Calculated properties

- SmCuPb (space group P63mc): r2SCAN phonon energy below which half of the resistivity at 77 K lies 11 meV
- BaMo2(P2O7)2 (space group C2/c): r2SCAN+U shifted to the HSE06 gap refractive index at 589 nm (at 48° from c) 1.78, refractive index at 589 nm (along b) 1.80, refractive index at 589 nm (at 34° from a) 1.81
- HfPdCu (space group P4/nmm): r2SCAN permittivity at 633 nm (ε1) 9.8, permittivity at 633 nm (ε2) 15
- CuInTeS (space group R3m): HSE06 + SOC undoped Seebeck coefficient (300 K) -23 μV/K, undoped Seebeck coefficient (600 K) -30 μV/K, undoped Seebeck coefficient (900 K) -31 μV/K
- HoAu2 (space group I4/mmm): r2SCAN plasma frequency 5.16 eV, rms Fermi velocity 7.96 ×10⁵ m/s, resistivity times mean free path 15.5 ×10⁻¹⁶ Ω m², lowest plasma frequency 5.06 eV, highest plasma frequency 5.35 eV, resistivity times mean free path along best axis 13.6 ×10⁻¹⁶ Ω m²
- Ba2PN3 (space group Cmce): r2SCAN+rVV10 volume 16.5 Å³ per atom
- CuGaTe2 (110)/ZnSnAs2 (110) heterojunction: r2SCAN+rVV10 with dielectric-dependent hybrid r2SCAN band edges (remark: not checked against measurements) valence offset (film less substrate) 0.18 eV, conduction offset (film less substrate) 0.69 eV
- La6In2Ga (space group P-62m): r2SCAN bulk modulus 41 GPa
- (001)-oriented Ba2Nd2Co4O11 surface (space group Pmmm), Nd termination above Ba and, on the other side, Co2O4 termination above Nd: r2SCAN mean surface energy 1.29 J/m², mean tensile surface stress averaged over directions 2.0 N/m
- Cs3Bi (space group P63/mmc): r2SCAN volume 59.1 Å³ per atom
- YBi(PO4)2 (space group I-4m2): r2SCAN density 5.39 g/cm³, energy above competing phases 22 meV/atom, cohesive energy 5.66 eV/atom
- IrSn2 on AlGaN2(0001): r2SCAN interface energy 1.69 J/m²
- TlSrI3 (space group Cmcm): rev-vdW-DF2 net moment 0.00 μB per atom
- Mg4RhPtSi2 (space group P-6m2): r2SCAN mean interband ε2 from 800 to 2500 nm 15
- RbK3Ag2Sb2 (space group Pm): r2SCAN+rVV10 mean Bader basin volume (Rb) 30.4 Å³, mean Bader basin volume (K) 24.4 Å³, mean Bader basin volume (Ag) 34.0 Å³, mean Bader basin volume (Sb) 51.1 Å³
- CaCuTi(PO4)3 (space group R3c): HSE06 calculated least direct gap 2.33 eV